First-principles data

We ran r²SCAN on MoAgSr2O6 [P21/c] and found that its minimum molybdenum–oxygen bond distance d_min is 1.91 angstrom, its minimum silver–oxygen bond distance d_min is 2.11 angstrom and its minimum strontium–oxygen bond distance d_min is 2.49 angstrom.
We ran r²SCAN on LiAgBaF6 [P312] and found that its minimum lithium–fluorine bond distance d_min is 2.04 angstrom, its minimum silver–fluorine bond distance d_min is 2.07 angstrom and its minimum barium–fluorine bond distance d_min is 2.60 angstrom.
When RhSr2Si [R3m] is calculated with r²SCAN+rVV10, the minimum rhodium–silicon bond distance d_min is 2.40 angstrom, the minimum strontium–rhodium bond distance d_min is 3.22 angstrom and the minimum strontium–silicon bond distance d_min is 3.22 angstrom.
We ran r²SCAN on LiAg [I41/amd] and found that its distance between nearest silver atoms is 2.78 angstrom and its distance between nearest lithium atoms is 2.78 angstrom.
When KH2F8As [C2/m] is calculated with r²SCAN, the minimum hydrogen–fluorine bond distance d_min is 0.95 angstrom, the minimum arsenic–fluorine bond distance d_min is 1.74 angstrom and the minimum potassium–fluorine bond distance d_min is 2.75 angstrom.
We ran r²SCAN on Al2Fe6Y3 [Im-3m] and found that its minimum iron–aluminum bond distance d_min is 2.55 angstrom and its minimum yttrium–iron bond distance d_min is 2.88 angstrom.
When Sn4Pd2Y3 [C2/m] is calculated with r²SCAN, the minimum palladium–tin bond distance d_min is 2.70 angstrom and the minimum yttrium–palladium bond distance d_min is 3.00 angstrom.
When C4H32N2O20P4Zn [P-1] is calculated with r²SCAN+rVV10, the minimum hydrogen–oxygen bond distance d_min is 0.98 angstrom, the minimum nitrogen–hydrogen bond distance d_min is 1.04 angstrom, the minimum hydrogen–carbon bond distance d_min is 1.09 angstrom, the minimum nitrogen–carbon bond distance d_min is 1.50 angstrom, the minimum phosphorus–oxygen bond distance d_min is 1.50 angstrom and the minimum zinc–oxygen bond distance d_min is 2.04 angstrom.
We ran r²SCAN on Ga9Ni2Ba3 [Immm] and found that its minimum nickel–gallium bond distance d_min is 2.41 angstrom, its distance between nearest gallium atoms is 2.62 angstrom, its minimum barium–gallium bond distance d_min is 3.32 angstrom and its distance between nearest barium atoms is 3.63 angstrom.
When CaGeSeO6 [P-31c] is calculated with r²SCAN, the minimum selenium–oxygen bond distance d_min is 1.80 angstrom, the minimum germanium–oxygen bond distance d_min is 1.89 angstrom and the minimum calcium–oxygen bond distance d_min is 2.37 angstrom.
When NbAu [P4/mmm] is calculated with r²SCAN, the distance between nearest gold atoms is 2.88 angstrom and the distance between nearest niobium atoms is 2.88 angstrom.
When Rb2NaPaSe4 [P2/m] is calculated with r²SCAN+rVV10, the minimum protactinium–selenium bond distance d_min is 2.69 angstrom, the minimum sodium–selenium bond distance d_min is 2.98 angstrom and the minimum rubidium–selenium bond distance d_min is 3.32 angstrom.
When GaCu3Y4 [Pmm2] is calculated with r²SCAN, the distance between nearest copper atoms is 2.62 angstrom, the minimum copper–gallium bond distance d_min is 2.67 angstrom and the minimum yttrium–copper bond distance d_min is 2.86 angstrom.
When FrCaCO3F [P-62m] is calculated with r²SCAN, the minimum carbon–oxygen bond distance d_min is 1.29 angstrom, the minimum calcium–fluorine bond distance d_min is 2.31 angstrom and the minimum francium–oxygen bond distance d_min is 3.13 angstrom.
We ran r²SCAN on Ir2ZrSc [P4/mmm] and found that its minimum scandium–iridium bond distance d_min is 2.81 angstrom and its minimum zirconium–iridium bond distance d_min is 2.83 angstrom.
We ran r²SCAN+rVV10 on GdRb3As2S8 [C2/c] and found that its minimum arsenic–sulfur bond distance d_min is 2.13 angstrom, its minimum gadolinium–sulfur bond distance d_min is 2.79 angstrom and its minimum rubidium–sulfur bond distance d_min is 3.22 angstrom.
When CaMo6S8 [R-3] is calculated with r²SCAN, the minimum molybdenum–sulfur bond distance d_min is 2.40 angstrom and the minimum calcium–sulfur bond distance d_min is 2.72 angstrom.
We ran r²SCAN+U on CoZnCa3O6 [C2/c] and found that its minimum cobalt–oxygen bond distance d_min is 1.87 angstrom, its minimum zinc–oxygen bond distance d_min is 2.10 angstrom and its minimum calcium–oxygen bond distance d_min is 2.36 angstrom.
We ran r²SCAN+rVV10 on CH10BN3 [I41/amd] and found that its minimum hydrogen–nitrogen bond distance d_min is 1.01 angstrom, its minimum hydrogen–boron bond distance d_min is 1.22 angstrom and its minimum carbon–nitrogen bond distance d_min is 1.33 angstrom.
When Pd6AlSe2 [I4mm] is calculated with r²SCAN, the minimum palladium–selenium bond distance d_min is 2.42 angstrom, the minimum palladium–aluminum bond distance d_min is 2.70 angstrom and the distance between nearest palladium atoms is 2.72 angstrom.
When AlBiO3 [R-3] is calculated with r²SCAN+rVV10, the minimum aluminum–oxygen bond distance d_min is 1.89 angstrom and the minimum bismuth–oxygen bond distance d_min is 2.08 angstrom.
When ZnPtPdNi [I-4m2] is calculated with r²SCAN, the minimum nickel–palladium bond distance d_min is 2.63 angstrom, the minimum nickel–platinum bond distance d_min is 2.63 angstrom and the minimum palladium–zinc bond distance d_min is 2.63 angstrom.
We ran r²SCAN on CoTi3 [Cmcm] and found that its minimum titanium–cobalt bond distance d_min is 2.42 angstrom.
When Ti2HfN4 [Cmcm] is calculated with r²SCAN, the minimum titanium–nitrogen bond distance d_min is 2.00 angstrom and the minimum hafnium–nitrogen bond distance d_min is 2.12 angstrom.